Computed values

LDA predicts that B1 calcium sulfide (CaS) has a mean linear thermal expansion coefficient at 300 K of 12.40 10⁻⁶/K, a mean Grüneisen parameter at 300 K of 1.435, a heat capacity at constant pressure at 300 K of 46.40 J/(mol K) and an entropy at 298.15 K of 53.82 J/(mol K). Experiment gives it a linear thermal expansion coefficient of 14.7 10⁻⁶/K (273 to 1123 K), a heat capacity of 11.34 cal/(mol K) (298 K) and a standard entropy of 13.5 cal/(mol K) (crystalline solid, 298.15 K, low-temperature calorimetry).

a learned potential, harmonic, at constant volume, on a structure that the potential relaxed and DFT didn't predicts that KNaAl2Se4 (space group I422, no. 97) (element: Na) has a harmonic heat capacity at 298 K by a learned potential of 184.0 J/(mol K).

PET-OMAD-S (machine-learned potential) predicts that zinc blende ZnS (space group F-43m, no. 216) has a mean linear thermal expansion coefficient at 300 K of 6.300 10⁻⁶/K, a mean Grüneisen parameter at 300 K of 0.738, a heat capacity at constant pressure at 300 K of 45.22 J/(mol K) and an entropy at 298.15 K of 58.84 J/(mol K). As measured, ZnS (F-43m) has a linear thermal expansion coefficient of 6.6 10⁻⁶/K (zinc blende, 298 K), a Grüneisen parameter of -0.14 (zincblende, low-temperature limit, from thermal expansion), a heat capacity of 46.8 J/(mol K) (sphalerite, 298 K) and a standard entropy of 57.7 J/(mol K) (cubic, 298 K).

PET-OMAD-S (machine-learned potential) predicts that CaCu5 (space group P6/mmm, no. 191) has a lowest optical phonon at the zone centre (negative if imaginary) of 90.28 cm⁻¹, a mean linear thermal expansion coefficient at 300 K of 14.68 10⁻⁶/K, a mean Grüneisen parameter at 300 K of 1.581, a heat capacity at constant pressure at 300 K of 144.96 J/(mol K) and an entropy at 298.15 K of 205.62 J/(mol K).

PET-OMat, quasi-harmonic to first order, at constant pressure, on a structure that the potential relaxed and DFT didn't predicts that ErAlMoO6 (space group P312, no. 149) has a heat capacity at constant pressure at 300 K by a learned potential of 168.3 J/(mol K).

PBEsol gives Cs2LiBiCl6 (space group Fm-3m, no. 225) a lowest optical phonon at the zone centre (negative if imaginary) of 25.32 cm⁻¹, a mean linear thermal expansion coefficient at 300 K of 43.11 10⁻⁶/K, a mean Grüneisen parameter at 300 K of 2.095, a heat capacity at constant pressure at 300 K of 260.8 J/(mol K) and an entropy at 298.15 K of 464.1 J/(mol K).

PBEsol with the coupling to phonons predicts that ditungsten boride (W2B) (space group Cmcm, no. 63) has a Sommerfeld coefficient γ of 4.39 mJ/(mol K²). As measured, W2B (I4/mcm) has a Sommerfeld coefficient of 5.19 mJ/(mol K²).

PET-OMAD, harmonic (on a structure that the potential relaxed and DFT didn't) gives scandium monoselenide (ScSe) (space group P6_3/mmc, no. 194) a ratio of the lowest phonon gap's upper edge to its lower (1 if there is no gap) by a learned potential of 1, a zero-point energy by a learned potential of 31.2 meV per atom, a vibrational entropy at 298 K by a learned potential of 65.6 J/(mol K) and a harmonic heat capacity at 298 K by a learned potential of 47.0 J/(mol K).